Simulation summary

compound	space group	method	remark	result
monoclinic YCu2Ga3	C2/m	DFT-r2SCAN	-	volume of the conventional unit cell 596.2 Å³; number of atoms in the cell 36; volume per atom 16.56 Å³
hexagonal InAlO3	P63/mmc	DFT-r2SCAN	-	volume of the conventional unit cell 108.7 Å³; number of atoms in the cell 10
KNa3HgTe3	Pmm2	DFT-r2SCAN	-	volume of the conventional unit cell (Z = 1) 273.4 Å³; volume per atom 34.18 Å³
tetragonal CoRh6Au	P4/mmm	PET-OMat-S (machine-learned potential)	not the ground state	volume of the conventional unit cell 113.6 Å³; number of formula units Z 1; volume per atom 14.20 Å³
BaAuAgGe2	I-4m2	LAK	-	volume of the conventional unit cell 244.0 Å³; number of atoms in the cell 10
monoclinic Pb2(PO4)I	P21/c	DFT-r2SCAN	-	volume of the conventional unit cell (Z = 4) 648.3 Å³
rhombohedral Bi3SbSeTe5	R3m	MACE-MPA-0+D3(BJ) (machine-learned potential)	-	volume of the conventional unit cell (hexagonal axes) 973.1 Å³; number of formula units Z 3; volume per atom 32.44 Å³
tetragonal U3Si2B2	I4/mmm	MACE-MPA-0 (machine-learned potential)	-	volume of the conventional unit cell (14 atoms) 232.9 Å³; volume per atom 16.64 Å³
Sc2SbP	P63/mmc	DFT-PBEsol	-	volume of the conventional unit cell 168.7 Å³; number of formula units Z 2
rhombohedral CsRbH2	R3m	B3LYP	-	volume of the conventional unit cell (hexagonal axes) 372.8 Å³; number of formula units Z 3
monoclinic NaNi3O6	Cm	r2SCAN+U	-	volume of the conventional unit cell (Z = 2) 230.2 Å³
tetragonal PdNiAu6	I4/mmm	DFT-PBEsol	-	volume of the conventional unit cell 254.1 Å³; number of atoms in the cell 16
orthorhombic ZrRuGa	Imma	r2SCAN+SOC	-	volume of the conventional unit cell (Z = 4) 197.5 Å³
WMo6	Fmmm	PET-OMat-S (machine-learned potential)	-	volume of the conventional unit cell 443.7 Å³; number of atoms in the cell 28; volume per atom 15.85 Å³
Cs2AgAuTe2	P-6m2	MACE-MPA-0 (machine-learned potential)	-	volume of the conventional unit cell (Z = 1) 231.3 Å³; volume per atom 38.55 Å³
monoclinic BeZn4Te5	Cm	DFT-r2SCAN	-	volume of the conventional unit cell 547.7 Å³; number of atoms in the cell 20
orthorhombic LiSr2GaGe2	Fmmm	DFT-r2SCAN	-	volume of the conventional unit cell 1214 Å³; number of formula units Z 8; volume per atom 25.29 Å³
As2O5	P212121	DFT-PBE	-	volume of the conventional unit cell 359.2 Å³; number of formula units Z 4
K3Ir9In3Sn8	P3m1	r2SCAN+rVV10	-	volume of the conventional unit cell 561.7 Å³; number of atoms in the cell 23
monoclinic Zr2V2B3	C2/m	DFT-r2SCAN	-	volume of the conventional unit cell 191.9 Å³; number of atoms in the cell 14
hexagonal BaTaTe3	P63/mmc	r2SCAN+rVV10	-	volume of the conventional unit cell (Z = 2) 320.7 Å³
monoclinic PdAuCu3	C2/c	SevenNet-l3i5 (machine-learned potential)	-	volume of the conventional unit cell 276.2 Å³; number of formula units Z 4
triclinic MgV4O10	P-1	r2SCAN+U	-	volume of the conventional unit cell 378.9 Å³; number of atoms in the cell 30
tetragonal Sr2TiPtO6	I4/m	WC	-	volume of the conventional unit cell 240.4 Å³; number of formula units Z 2
In2PSb	R3m	DFT-r2SCAN	-	volume of the conventional unit cell (hexagonal axes) 363.9 Å³; number of formula units Z 3
orthorhombic MgSnO	Pmma	r2SCAN+rVV10	-	volume of the conventional unit cell 1282 Å³; number of formula units Z 24
tetragonal Ga2BC2	I4/mmm	DFT-PBE	-	volume of the conventional unit cell 112.6 Å³; number of formula units Z 2
monoclinic Zn2Ge2TeSe	Pm	DFT (LDA)	-	volume of the conventional unit cell 121.4 Å³; number of formula units Z 1
rhombohedral Ba6MgZnO8	R32	DFT-r2SCAN	-	volume of the conventional unit cell (hexagonal axes) 900.3 Å³; number of atoms in the cell 48
trigonal TaNb6WC4	P3m1	PET-OMAD-S (machine-learned potential)	-	volume of the conventional unit cell 163.1 Å³; number of atoms in the cell 12; volume per atom 13.59 Å³
rhombohedral Ta3Nb3Ge2	R32	DFT-PBEsol	-	volume of the conventional unit cell (hexagonal axes) 400.7 Å³; number of formula units Z 3
La2Nb2N3	C2/m	DFT-r2SCAN	-	volume of the conventional unit cell (Z = 2) 230.3 Å³